| crystal | space group | functional | largest shear thickness coupling k2 [%] | largest clamped film e31f [C/m²] | largest harvesting figure [GPa] |
|---|---|---|---|---|---|
| cubic sodium chlorate | - | r²SCAN | 0.0 | 0.01 | 0 |
| melilite-type La2Be2GeO7 | - | r²SCAN | 0.4 | 0.23 | 0.54 |
| Ag2CdSiSe2S2 | Fmm2 | r²SCAN | 4.1 | 0.32 | 1.2 |
| thallium arsenic selenide | R3m, #160 | r2SCAN+rVV10 and r2SCAN | 5.1 | 0.46 | 1.0 |
| Ti2Ru3Sb2 | R3m, #160 | r²SCAN | 1.9 | 1.49 | 5.0 |
| AgCuCdSiS4 | I-4 | r²SCAN | 3.8 | 0.35 | 1.4 |
| wurtzite-stannite Cu2CdSiS4 | - | r²SCAN | 1.7 | 0.33 | 1.3 |
| Zn3BeS4 | R3m, #160 | r²SCAN | 0.1 | 0.09 | 0.11 |
| scandium niobate | Pnc2, #30 | r²SCAN | 24.3 | 2.17 | 18.8 |
| lithium niobite | R3m, #160 | r²SCAN | 15.7 | 1.51 | 14.2 |
| Nd4FeOS6 | P63mc, #186 | r2SCAN and HSE06 | 5.3 | 0.55 | 1.7 |
| ScAuGe | F-43m | r²SCAN | 2.3 | 0.52 | 1.5 |
| MgZn2WO6 | R3 | r²SCAN | 5.3 | 1.04 | 3.7 |
| La3AuSiSe7 | P63, #173 | r2SCAN+rVV10 and r2SCAN | 2.7 | 0.53 | 2.1 |
| Al4SnO7 | Pmn21 | r²SCAN | 5.2 | 0.21 | 0.7 |
| ZnMnGa4Se8 | C2 | r2SCAN+rVV10 and PBEsol+U | 0.3 | 0.11 | 0.12 |